DFT results

Q: What does PBEsol give for GaAl2N3 (space group Cm) (temperature: 300)?
A: The κ_L along the c axis at 300 K from the phonon BTE with PBEsol is 104.91 W m⁻¹ K⁻¹.